Calculated properties

With DFT (r2SCAN), we obtain for Sn3W(PO4)6 (No. 146) a mean on site force constant (Sn) of 473 N/m, a mean on site force constant (W) of 790 N/m, a mean on site force constant (P) of 1019 N/m and a mean on site force constant (O) of 375 N/m.
With DFT (r2SCAN), we obtain for orthorhombic CaNbO3 a mean on site force constant (Ca) of 88 N/m, a mean on site force constant (Nb) of 390 N/m and a mean on site force constant (O) of 168 N/m.
With DFT (r2SCAN), we obtain for VBe12 (No. 139) a mean on site force constant (V) of 197 N/m and a mean on site force constant (Be) of 162 N/m.
With r²SCAN+U+rVV10, we obtain for VMoO5 (No. 85) a mean on site force constant (V) of 500 N/m, a mean on site force constant (Mo) of 940 N/m and a mean on site force constant (O) of 274 N/m.
Calculations on BiNiTaO6 (No. 102) with r²SCAN+U yield a mean on site force constant (Bi) of 452 N/m, a mean on site force constant (Ni) of 174 N/m, a mean on site force constant (Ta) of 397 N/m and a mean on site force constant (O) of 204 N/m.
Calculations on CdO (I4/mcm) with DFT (r2SCAN) yield a mean on site force constant (Cd) of 144 N/m and a mean on site force constant (O) of 127 N/m.
Calculations on NaNiH3 (No. 221) with DFT (r2SCAN) yield a mean on site force constant (Na) of 62 N/m, a mean on site force constant (Ni) of 198 N/m and a mean on site force constant (H) of 66 N/m.
With r²SCAN+rVV10, we obtain for Ti2TeSe6 (C2/m) a mean on site force constant (Ti) of 104 N/m, a mean on site force constant (Te) of 134 N/m and a mean on site force constant (Se) of 99 N/m.
With DFT (r2SCAN), we obtain for TaCrP (No. 62) a mean on site force constant (Ta) of 206 N/m, a mean on site force constant (Cr) of 244 N/m and a mean on site force constant (P) of 250 N/m.
Calculations on YNbO4 (No. 13) with DFT (r2SCAN) yield a mean on site force constant (Y) of 213 N/m, a mean on site force constant (Nb) of 560 N/m and a mean on site force constant (O) of 220 N/m.
With DFT (r2SCAN), we obtain for Rb5SiO4(OH) (C2/m) a mean on site force constant (Rb) of 47 N/m, a mean on site force constant (H) of 277 N/m, a mean on site force constant (Si) of 675 N/m and a mean on site force constant (O) of 229 N/m.
Calculations on SrMnRhO6 (No. 149) with DFT (r2SCAN) yield a mean on site force constant (Sr) of 87 N/m, a mean on site force constant (Mn) of 369 N/m, a mean on site force constant (Rh) of 600 N/m and a mean on site force constant (O) of 204 N/m.
With DFT (r2SCAN), we obtain for La2WO6 (No. 19) a mean on site force constant (La) of 186 N/m, a mean on site force constant (W) of 617 N/m and a mean on site force constant (O) of 195 N/m.
Calculations on Ag3Mg4F12 (No. 204) with DFT (r2SCAN) yield a mean on site force constant (Ag) of 96 N/m, a mean on site force constant (Mg) of 179 N/m and a mean on site force constant (F) of 99 N/m.
With r²SCAN+rVV10, we obtain for BiSe2 (C2/m) a mean on site force constant (Bi) of 93 N/m and a mean on site force constant (Se) of 89 N/m.
With DFT (r2SCAN), we obtain for alpha-BiNbO4 a mean on site force constant (Bi) of 215 N/m, a mean on site force constant (Nb) of 485 N/m and a mean on site force constant (O) of 197 N/m.